DFT results

SrAu2Zn2 [Fmmm] was studied in MACE-MPA-0 (machine-learned potential), where its unit cell volume equals 441.4 Å³, its number of atoms in the cell equals 20 and its volume per atom equals 22.07 Å³.
Within r2SCAN+SOC, rhombohedral HfMgAs2 [R-3m, No. 166] is found to have a conventional cell volume (hexagonal axes, 12 atoms) of 246.1 Å³ and a volume per atom of 20.51 Å³.
orthorhombic barium aluminate (BaAl2O4) [Ama2, No. 40] was studied in DFT-LDA, where its cell volume (28 atoms) equals 398.4 Å³ and its volume per atom equals 14.23 Å³.
Within SevenNet-0 (machine-learned potential), Rb2LiNiF6 [Fm-3m] is found to have a cell volume V (Z = 4) of 577.1 Å³.
Within r2SCAN+rVV10, rhombohedral NbTaLiNaO6 [R3, No. 146] is found to have a cell volume V (hexagonal axes) of 336.9 Å³ and a number of formula units Z of 3.
rhombohedral InHg [R-3m, No. 166] was studied in DFT (r2SCAN), where its unit-cell volume (hexagonal axes) equals 154.6 Å³, its number of atoms in the cell equals 6 and its volume per atom equals 25.77 Å³.
Within DFT (r2SCAN), monoclinic HgAg2GeTe2S2 [C2, No. 5] is found to have a unit-cell volume of 439.8 Å³ and a number of formula units Z of 2.
Within DFT (PBE), Cd4SSeTe2 [P3m1] is found to have a conventional cell volume of 257.7 Å³ and a number of atoms in the cell of 8.
Within MACE-MPA-0 (machine-learned potential), ZrNbInC [P-3m1] is found to have a cell volume of 138.3 Å³ and a number of formula units Z of 2.
Within hybrid DFT (HSE06), tetragonal RbKCs2S2 [P-4m2, No. 115] is found to have a cell volume V of 248.8 Å³, a number of atoms in the cell of 6 and a volume per atom of 41.47 Å³.
ZrPd4AuZn2 [R-3m] was studied in DFT (PBE), where its cell volume (hexagonal axes, Z = 3) equals 388.9 Å³.
Y5ScWO12 [P1] was studied in DFT (r2SCAN), where its unit cell volume (Z = 1) equals 250.5 Å³ and its volume per atom equals 13.19 Å³.
orthorhombic VCuRb2Te2Se2 [Fdd2, No. 43] was studied in r2SCAN+rVV10, where its conventional cell volume equals 2042 Å³, its number of atoms in the cell equals 64 and its volume per atom equals 31.90 Å³.
ordered Hf0.5Zr0.5O2 [I-4m2, No. 119] was studied in MS-B86bl, where its volume of the unit cell equals 171.5 Å³, its number of atoms in the cell equals 12 and its volume per atom equals 14.29 Å³.
Within DFT (r2SCAN), orthorhombic As3N5 [Imm2, No. 44] is found to have a volume of the unit cell of 181.8 Å³ and a number of atoms in the cell of 16.
Within DFT (PBE), Cu3PdN [Pm-3m] is found to have a unit cell volume of 58.84 Å³, a number of formula units Z of 1 and a volume per atom of 11.77 Å³.
SrCa6 [R-3] was studied in DFT (r2SCAN), where its unit cell volume (hexagonal axes) equals 945.9 Å³ and its number of formula units Z equals 3.
Within DFT (r2SCAN), cubic AlMn2Li [F-43m, No. 216] is found to have a cell volume of 224.3 Å³, a number of formula units Z of 4 and a volume per atom of 14.02 Å³.
Within r2SCAN+rVV10, tetragonal AgBa2RbO4 [I4/mmm, No. 139] is found to have a unit-cell volume (Z = 2) of 289.0 Å³.
Within PET-OMat-S (machine-learned potential), monoclinic Tl2ScLuSe4 [P2/m, No. 10] is found to have a unit cell volume (Z = 1) of 220.3 Å³.
trigonal RhNaKRbH6 [P3m1, No. 156] was studied in DFT (PBEsol), where its volume of the unit cell (10 atoms) equals 169.2 Å³.
Within LAK, tetragonal ordered PbS0.5Se0.5 [P4/mmm, No. 123] is found to have a unit cell volume (4 atoms) of 118.9 Å³ and a volume per atom of 29.73 Å³.
monoclinic Ga2Nb3Ta3N2 [Cm, No. 8] was studied in DFT (r2SCAN), where its volume of the unit cell equals 287.8 Å³ and its number of formula units Z equals 2.
zinc-blende GaP [F-43m] was studied in DFT (PBEsol), where its cell volume V equals 161.3 Å³ and its number of formula units Z equals 4.
trigonal PbBa2Te3 [P-3m1, No. 164] was studied in DFT (PBEsol), where its conventional cell volume equals 234.5 Å³ and its number of formula units Z equals 1.
SrPtBr6 [R-3m] was studied in r2SCAN+rVV10, where its unit-cell volume (hexagonal axes) equals 777.4 Å³ and its number of atoms in the cell equals 24.
PaIr3B2 [P6/mmm] was studied in DFT-LDA, where its unit cell volume (Z = 1) equals 78.48 Å³ and its volume per atom equals 13.08 Å³.
LaYO3 [C2/m] was studied in r2SCAN+rVV10, where its volume of the conventional unit cell (Z = 4) equals 298.3 Å³ and its volume per atom equals 14.92 Å³.
Within DFT-LDA, rhombohedral molybdenum disulfide (MoS2) [R-3m, No. 166] is found to have a cell volume V (hexagonal axes, Z = 3) of 148.3 Å³ and a volume per atom of 16.48 Å³.
Within MS2, zinc blende cadmium sulfide [F-43m, No. 216] is found to have a conventional cell volume (Z = 4) of 202.4 Å³.
tetragonal Zn2GaNi [P4/mmm, No. 123] was studied in PET-OMat-S (machine-learned potential), where its unit-cell volume (4 atoms) equals 57.95 Å³ and its volume per atom equals 14.49 Å³.
orthorhombic PtNi3La2Si2Ge2 [I212121, No. 24] was studied in HISS, where its unit cell volume (Z = 4) equals 672.5 Å³.